{"compound": "monoclinic BaZrSiO5", "space_group": "C2/c, #15", "method": "r2SCAN + SOC", "valence spin splitting [meV]": 0.00, "valence spin splitting coefficient α [eV Å]": 0.00, "conduction spin splitting [meV]": 0.00, "conduction spin splitting coefficient α [eV Å]": 0.00}
{"compound": "Al2GeSe4", "space_group": "Cccm", "method": "r2SCAN + SOC", "valence spin splitting [meV]": 0.00, "valence spin splitting coefficient α [eV Å]": 0.00, "conduction spin splitting [meV]": 0.00, "conduction spin splitting coefficient α [eV Å]": 0.00}
{"compound": "tetragonal MgInRhO4", "space_group": "P4_122, #91", "method": "r2SCAN + SOC", "valence spin splitting [meV]": 10, "valence spin splitting coefficient α [eV Å]": 0.09, "conduction spin splitting [meV]": 0.00}
{"compound": "Na3Ag3CdBr8", "space_group": "R-3m", "method": "r2SCAN + SOC", "valence spin splitting [meV]": 0.00, "valence spin splitting coefficient α [eV Å]": 0.00, "conduction spin splitting [meV]": 0.00, "conduction spin splitting coefficient α [eV Å]": 0.00}
{"compound": "triclinic CdP4O11", "space_group": "P-1, #2", "method": "r2SCAN + SOC", "valence spin splitting [meV]": 0.00, "valence spin splitting coefficient α [eV Å]": 0.00, "conduction spin splitting [meV]": 0.00, "conduction spin splitting coefficient α [eV Å]": 0.00}
{"compound": "tetragonal Ba8Sb5I", "space_group": "I-4, #82", "method": "r2SCAN + SOC", "valence spin splitting [meV]": 24, "conduction spin splitting [meV]": 0.00}
{"compound": "triclinic VBO4", "space_group": "P-1, #2", "method": "r2SCAN + SOC", "valence spin splitting [meV]": 0.00, "valence spin splitting coefficient α [eV Å]": 0.00, "conduction spin splitting [meV]": 0.00, "conduction spin splitting coefficient α [eV Å]": 0.00}
{"compound": "triclinic Tl2BiAuCl6", "space_group": "P1, #1", "method": "r2SCAN + SOC", "valence spin splitting [meV]": 12, "valence spin splitting coefficient α [eV Å]": 0.09, "conduction spin splitting [meV]": 18, "conduction spin splitting coefficient α [eV Å]": 0.37}
{"compound": "tetragonal Cs2CaMgSb2", "space_group": "P-4m2, #115", "method": "r2SCAN + SOC", "valence spin splitting [meV]": 0.00, "conduction spin splitting [meV]": 0.00, "conduction spin splitting coefficient α [eV Å]": 0.12}
{"compound": "monoclinic SrZr(AsO4)2", "space_group": "C2/m, #12", "method": "r2SCAN + SOC", "valence spin splitting [meV]": 0.00, "valence spin splitting coefficient α [eV Å]": 0.00, "conduction spin splitting [meV]": 0.00, "conduction spin splitting coefficient α [eV Å]": 0.00}
{"compound": "triclinic Rb2Rh(NO3)5·H2O", "space_group": "P-1, #2", "method": "r2SCAN + SOC", "valence spin splitting [meV]": 0.00, "valence spin splitting coefficient α [eV Å]": 0.00, "conduction spin splitting [meV]": 0.00, "conduction spin splitting coefficient α [eV Å]": 0.00}
{"compound": "orthorhombic RbBa2PaO5", "space_group": "Immm, #71", "method": "r2SCAN + SOC", "valence spin splitting [meV]": 0.00, "valence spin splitting coefficient α [eV Å]": 0.00, "conduction spin splitting [meV]": 0.00, "conduction spin splitting coefficient α [eV Å]": 0.00}
{"compound": "monoclinic KZnBr3·2H2O", "space_group": "P2_1/c, #14", "method": "r2SCAN + SOC", "valence spin splitting [meV]": 0.00, "valence spin splitting coefficient α [eV Å]": 0.00, "conduction spin splitting [meV]": 0.00, "conduction spin splitting coefficient α [eV Å]": 0.00}
{"compound": "trigonal Ba2MgF6", "space_group": "P-3m1, #164", "method": "r2SCAN + SOC", "valence spin splitting [meV]": 0.00, "valence spin splitting coefficient α [eV Å]": 0.00, "conduction spin splitting [meV]": 0.00, "conduction spin splitting coefficient α [eV Å]": 0.00}
{"compound": "triclinic C14H10N6", "space_group": "P-1, #2", "method": "r2SCAN + SOC", "valence spin splitting [meV]": 0.00, "valence spin splitting coefficient α [eV Å]": 0.00, "conduction spin splitting [meV]": 0.00, "conduction spin splitting coefficient α [eV Å]": 0.00}
{"compound": "C12H14I6N2", "space_group": "P-1", "method": "r2SCAN + SOC", "valence spin splitting [meV]": 0.00, "valence spin splitting coefficient α [eV Å]": 0.00, "conduction spin splitting [meV]": 0.00, "conduction spin splitting coefficient α [eV Å]": 0.00}